DFT results

HoPdSn (Pnma)
functional: r²SCAN
states at the Fermi level: 0.41 per eV per atom